{"formula": "tristrontium tungstate", "sg": "No. 148", "case": "Cl at the O position (Cl(O)), site 18f at 0.03 0.18 0.41", "xc": "r2SCAN with HSE06 band edges", "remark": "further charges may be stable", "zero-phonon line (ZPL) for hole capture at q = 0 [eV]": 3.63, "reorganization energy for hole capture by the q = 0 defect [eV]": 1.05, "mean phonon energy of the q → q + 1 hole-capture transition with q = 0 [meV]": 73, "Huang–Rhys factor S (lower bound, hole capture, q = 0)": 14.3, "crossing-point barrier for nonradiative multiphonon hole capture by the center in charge state 0 [eV]": 1.60, "photoluminescence peak energy for radiative recombination of a valence-band hole with the defect in charge state 0 [eV]": 2.58}
{"formula": "chalcopyrite silver aluminum disulfide", "case": "Al-on-S antisite (Al(S))", "xc": "r2SCAN with HSE06 band edges", "remark": "further charges may be stable", "zero-phonon line (ZPL) for hole capture at q = 0 [eV]": 1.79, "reorganization energy for hole capture by the q = 0 defect [eV]": 0.33, "mean phonon energy of the q → q + 1 hole-capture transition with q = 0 [meV]": 32, "Huang–Rhys factor S (lower bound, hole capture, q = 0)": 10.3, "crossing-point barrier for nonradiative multiphonon hole capture by the center in charge state 0 [eV]": 1.60, "photoluminescence peak energy for radiative recombination of a valence-band hole with the defect in charge state 0 [eV]": 1.46}
{"formula": "Ba5Ta4O15", "sg": "P-3m1", "case": "Mo on Ta's site, site 2c at 0 0 0.31", "xc": "r2SCAN with HSE06 band edges", "zero-phonon line (ZPL) for hole capture at q = 0 [eV]": 3.54, "reorganization energy for hole capture by the q = 0 defect [eV]": 0.95, "mean phonon energy of the q → q + 1 hole-capture transition with q = 0 [meV]": 80, "Huang–Rhys factor S (lower bound, hole capture, q = 0)": 11.8, "crossing-point barrier for nonradiative multiphonon hole capture by the center in charge state 0 [eV]": 1.78, "photoluminescence peak energy for radiative recombination of a valence-band hole with the defect in charge state 0 [eV]": 2.60}
{"formula": "normal spinel Mg2TiO4", "sg": "Fd-3m", "case": "interstitial Mg", "xc": "r2SCAN with HSE06 band edges", "remark": "further charges may be stable", "zero-phonon line (ZPL) for hole capture at q = +1 [eV]": 3.30, "reorganization energy for hole capture by the q = +1 defect [eV]": 0.99, "mean phonon energy of the q → q + 1 hole-capture transition with q = +1 [meV]": 78, "Huang–Rhys factor S (lower bound, hole capture, q = +1)": 12.8, "crossing-point barrier for nonradiative multiphonon hole capture by the center in charge state +1 [eV]": 1.33, "photoluminescence peak energy for radiative recombination of a valence-band hole with the defect in charge state +1 [eV]": 2.30}
{"formula": "PtSi3As2", "sg": "P1", "case": "Pt vacancy, site 1a at 0 0 0", "xc": "r2SCAN with HSE06 band edges", "zero-phonon line (ZPL) for hole capture at q = -1 [eV]": 0.51, "reorganization energy for hole capture by the q = -1 defect [eV]": 0.21, "mean phonon energy of the q → q + 1 hole-capture transition with q = -1 [meV]": 26, "Huang–Rhys factor S (lower bound, hole capture, q = -1)": 8.2, "crossing-point barrier for nonradiative multiphonon hole capture by the center in charge state -1 [eV]": 0.10, "photoluminescence peak energy for radiative recombination of a valence-band hole with the defect in charge state -1 [eV]": 0.29}
{"formula": "ordered LiTa₀.₅Nb₀.₅O₃", "sg": "No. 146", "case": "Ta-on-Nb antisite (Ta(Nb))", "xc": "r2SCAN with HSE06 band edges", "remark": "further charges may be stable", "E_ZPL (electron capture, initial charge +4) [eV]": 4.18, "relaxation energy E_rel (electron capture, initial charge +4) [eV]": 3.40}
{"formula": "Sr₂Zr₃O₈ (strontium zirconium oxide)", "sg": "No. 12", "case": "Nb at the Zr position (Nb(Zr)), site 4h at 0 0.26 0.5", "xc": "r2SCAN with HSE06 band edges", "remark": "further charges may be stable", "zero-phonon line (ZPL) for hole capture at q = 0 [eV]": 4.17, "reorganization energy for hole capture by the q = 0 defect [eV]": 1.21, "mean phonon energy of the q → q + 1 hole-capture transition with q = 0 [meV]": 69, "Huang–Rhys factor S (lower bound, hole capture, q = 0)": 17.6, "photoluminescence peak energy for radiative recombination of a valence-band hole with the defect in charge state 0 [eV]": 2.96}
{"formula": "Ga3Al2P3S3", "sg": "Pmm2", "case": "Mg on Al's site", "xc": "r2SCAN with HSE06 band edges", "remark": "further charges may be stable", "E_ZPL (electron capture, initial charge 0) [eV]": 1.78, "relaxation energy E_rel (electron capture, initial charge 0) [eV]": 0.56, "average phonon energy for electron capture in charge state 0 [meV]": 39, "S (Huang–Rhys, lower bound) for e⁻ capture at q = 0": 14.3, "configuration-coordinate crossing-point barrier for electron capture by the 0 charge state [eV]": 0.65, "emission maximum assuming radiative electron capture by a center of charge 0 [eV]": 1.21}
{"formula": "silver aluminum oxide", "sg": "No. 33", "case": "Be at the Al position (Be(Al))", "xc": "r2SCAN with HSE06 band edges", "remark": "further charges may be stable", "E_ZPL (electron capture, initial charge 0) [eV]": 1.07, "relaxation energy E_rel (electron capture, initial charge 0) [eV]": 0.99, "average phonon energy for electron capture in charge state 0 [meV]": 48, "S (Huang–Rhys, lower bound) for e⁻ capture at q = 0": 20.7, "configuration-coordinate crossing-point barrier for electron capture by the 0 charge state [eV]": 0.00}
{"formula": "Y₆WO₁₂ (yttrium tungsten oxide)", "sg": "No. 148", "case": "O self-interstitial (Oᵢ)", "xc": "r2SCAN with HSE06 band edges", "zero-phonon line (ZPL) for hole capture at q = -1 [eV]": 2.27, "reorganization energy for hole capture by the q = -1 defect [eV]": 1.97}
{"formula": "InGa3As4", "sg": "P-43m", "case": "Ga vacancy", "xc": "r2SCAN+rVV10 with HSE06 band edges", "E_ZPL (electron capture, initial charge -1) [eV]": 0.52, "relaxation energy E_rel (electron capture, initial charge -1) [eV]": 0.16, "average phonon energy for electron capture in charge state -1 [meV]": 19, "S (Huang–Rhys, lower bound) for e⁻ capture at q = -1": 8.3, "configuration-coordinate crossing-point barrier for electron capture by the -1 charge state [eV]": 0.20, "emission maximum assuming radiative electron capture by a center of charge -1 [eV]": 0.36}
{"formula": "scheelite-type LuVO4", "sg": "I41/a", "case": "Zr on Lu's site", "xc": "r2SCAN with HSE06 band edges", "remark": "further charges may be stable", "zero-phonon line (ZPL) for hole capture at q = 0 [eV]": 3.34, "reorganization energy for hole capture by the q = 0 defect [eV]": 0.77, "mean phonon energy of the q → q + 1 hole-capture transition with q = 0 [meV]": 82, "Huang–Rhys factor S (lower bound, hole capture, q = 0)": 9.4, "crossing-point barrier for nonradiative multiphonon hole capture by the center in charge state 0 [eV]": 2.15, "photoluminescence peak energy for radiative recombination of a valence-band hole with the defect in charge state 0 [eV]": 2.57}
{"formula": "chalcopyrite zinc tin phosphide", "case": "missing Sn atom (v(Sn))", "xc": "r2SCAN with HSE06 band edges", "remark": "further charges may be stable", "E_ZPL (electron capture, initial charge +1) [eV]": 1.40, "relaxation energy E_rel (electron capture, initial charge +1) [eV]": 0.37, "average phonon energy for electron capture in charge state +1 [meV]": 22, "S (Huang–Rhys, lower bound) for e⁻ capture at q = +1": 17.2, "configuration-coordinate crossing-point barrier for electron capture by the +1 charge state [eV]": 0.71, "emission maximum assuming radiative electron capture by a center of charge +1 [eV]": 1.02}
{"formula": "potassium tetrathionate", "sg": "No. 9", "case": "N at the O position (N(O)), site 4a at 0.12 0.06 0.44", "xc": "r2SCAN with HSE06 band edges", "E_ZPL (electron capture, initial charge 0) [eV]": 2.96, "average phonon energy for electron capture in charge state 0 [meV]": 82, "FWHM at 300 K of the luminescence from electron capture by a centre of charge 0 [eV]": 0.81}
{"formula": "2H-WTe2", "sg": "P63/mmc", "case": "Tm on W's site", "xc": "r2SCAN+rVV10 with HSE06 band edges", "remark": "further charges may be stable", "E_ZPL (electron capture, initial charge 0) [eV]": 0.82, "relaxation energy E_rel (electron capture, initial charge 0) [eV]": 0.10, "average phonon energy for electron capture in charge state 0 [meV]": 14, "S (Huang–Rhys, lower bound) for e⁻ capture at q = 0": 7.4, "configuration-coordinate crossing-point barrier for electron capture by the 0 charge state [eV]": 1.28, "emission maximum assuming radiative electron capture by a center of charge 0 [eV]": 0.72}
{"formula": "barium metasilicate", "sg": "No. 19", "case": "missing Si atom (v(Si))", "xc": "r2SCAN with HSE06 band edges", "zero-phonon line (ZPL) for hole capture at q = -2 [eV]": 3.31, "reorganization energy for hole capture by the q = -2 defect [eV]": 1.60, "photoluminescence peak energy for radiative recombination of a valence-band hole with the defect in charge state -2 [eV]": 1.71, "emission linewidth at 300 K for hole capture by the -2 charge state [eV]": 0.73}
{"formula": "Mg2In2Se5", "sg": "P-3m1", "case": "In on Se's site, site 2d at 1/3 2/3 0.4", "xc": "r2SCAN+rVV10 with HSE06 band edges", "remark": "further charges may be stable", "zero-phonon line (ZPL) for hole capture at q = 0 [eV]": 0.92, "reorganization energy for hole capture by the q = 0 defect [eV]": 0.40, "mean phonon energy of the q → q + 1 hole-capture transition with q = 0 [meV]": 15, "Huang–Rhys factor S (lower bound, hole capture, q = 0)": 25.7, "crossing-point barrier for nonradiative multiphonon hole capture by the center in charge state 0 [eV]": 0.17, "photoluminescence peak energy for radiative recombination of a valence-band hole with the defect in charge state 0 [eV]": 0.52}
{"formula": "two-layer pseudowollastonite (calcium metasilicate)", "case": "C at the O position (C(O)), site 8f at 0.11 0.31 0.75", "xc": "r2SCAN with HSE06 band edges", "remark": "further charges may be stable", "E_ZPL (electron capture, initial charge +1) [eV]": 3.44, "relaxation energy E_rel (electron capture, initial charge +1) [eV]": 1.31, "average phonon energy for electron capture in charge state +1 [meV]": 94, "S (Huang–Rhys, lower bound) for e⁻ capture at q = +1": 14.0, "configuration-coordinate crossing-point barrier for electron capture by the +1 charge state [eV]": 0.87, "emission maximum assuming radiative electron capture by a center of charge +1 [eV]": 2.13}
{"formula": "O₉Se₂V₂", "sg": "No. 14", "case": "F at the O position (F(O)), site 4e at 0.06 0.54 0.84", "xc": "r2SCAN+rVV10 with HSE06 band edges", "remark": "further charges may be stable", "zero-phonon line (ZPL) for hole capture at q = 0 [eV]": 2.60, "reorganization energy for hole capture by the q = 0 defect [eV]": 0.70, "mean phonon energy of the q → q + 1 hole-capture transition with q = 0 [meV]": 77, "Huang–Rhys factor S (lower bound, hole capture, q = 0)": 9.1, "crossing-point barrier for nonradiative multiphonon hole capture by the center in charge state 0 [eV]": 1.29, "photoluminescence peak energy for radiative recombination of a valence-band hole with the defect in charge state 0 [eV]": 1.90}
{"formula": "wurtzite aluminum nitride", "sg": "No. 186", "case": "Si at the N position (Si(N))", "xc": "HSE", "remark": "further charges may be stable", "zero-phonon line (ZPL) for hole capture at q = -1 [eV]": 2.91, "reorganization energy for hole capture by the q = -1 defect [eV]": 0.66, "mean phonon energy of the q → q + 1 hole-capture transition with q = -1 [meV]": 79, "Huang–Rhys factor S (lower bound, hole capture, q = -1)": 8.4, "crossing-point barrier for nonradiative multiphonon hole capture by the center in charge state -1 [eV]": 1.89, "photoluminescence peak energy for radiative recombination of a valence-band hole with the defect in charge state -1 [eV]": 2.24}
{"formula": "Rb5LiO2Te", "sg": "P4/mmm", "case": "Mg on Li's site", "xc": "r2SCAN+rVV10 with HSE06 band edges", "zero-phonon line (ZPL) for hole capture at q = 0 [eV]": 1.18, "reorganization energy for hole capture by the q = 0 defect [eV]": 0.45, "mean phonon energy of the q → q + 1 hole-capture transition with q = 0 [meV]": 36, "Huang–Rhys factor S (lower bound, hole capture, q = 0)": 12.5, "crossing-point barrier for nonradiative multiphonon hole capture by the center in charge state 0 [eV]": 0.30, "photoluminescence peak energy for radiative recombination of a valence-band hole with the defect in charge state 0 [eV]": 0.73}
{"formula": "CdCu₂S₂SiTe₂", "sg": "No. 42", "case": "In at the Cd position (In(Cd))", "xc": "r2SCAN with HSE06 band edges", "zero-phonon line (ZPL) for hole capture at q = 0 [eV]": 0.75, "reorganization energy for hole capture by the q = 0 defect [eV]": 0.38, "mean phonon energy of the q → q + 1 hole-capture transition with q = 0 [meV]": 22, "Huang–Rhys factor S (lower bound, hole capture, q = 0)": 17.5, "crossing-point barrier for nonradiative multiphonon hole capture by the center in charge state 0 [eV]": 0.09, "photoluminescence peak energy for radiative recombination of a valence-band hole with the defect in charge state 0 [eV]": 0.37}
{"formula": "lithium scandate", "sg": "No. 141", "case": "missing Li atom (v(Li))", "xc": "r2SCAN with HSE06 band edges", "E_ZPL (electron capture, initial charge 0) [eV]": 4.82, "relaxation energy E_rel (electron capture, initial charge 0) [eV]": 1.16, "average phonon energy for electron capture in charge state 0 [meV]": 64, "S (Huang–Rhys, lower bound) for e⁻ capture at q = 0": 18.3, "configuration-coordinate crossing-point barrier for electron capture by the 0 charge state [eV]": 2.86, "emission maximum assuming radiative electron capture by a center of charge 0 [eV]": 3.65}
{"formula": "thorium oxyselenide", "sg": "No. 129", "case": "Se self-interstitial (Seᵢ)", "xc": "r2SCAN with HSE06 band edges", "remark": "further charges may be stable", "E_ZPL (electron capture, initial charge +2) [eV]": 1.20, "relaxation energy E_rel (electron capture, initial charge +2) [eV]": 1.02}